We ran r2SCAN on xenotime-type DyAsO4 and found that its unit cell volume (Z = 4) is 313.0 Å³.
When PbCr5 (Cmmm) is calculated with BEEF-vdW (remark: doubtful), the unit cell volume is 175.9 Å³, the number of formula units Z is 2 and the volume per atom is 14.66 Å³.
We ran r2SCAN+D4 on P3N5H4Br6 (Cm) and found that its unit cell volume is 730.4 Å³ and its number of formula units Z is 2.
We ran LDA on InB3P4 (P-4m2) and found that its unit cell volume is 111.8 Å³, its number of atoms in the cell is 8 and its volume per atom is 13.98 Å³.
When Ge3MoO9 (P1) is calculated with r2SCAN, the unit cell volume is 148.5 Å³ and the number of atoms in the cell is 13.
When Sn3PbO4 (Amm2) is calculated with LDA, the unit cell volume (16 atoms) is 281.0 Å³.
When VO2 (C2/c) is calculated with r2SCAN+U, the unit cell volume is 286.3 Å³, the number of atoms in the cell is 24 and the volume per atom is 11.93 Å³.
When NbFr2I2Br4 (I4/mmm) is calculated with r2SCAN+rVV10, the unit cell volume (Z = 2) is 688.1 Å³.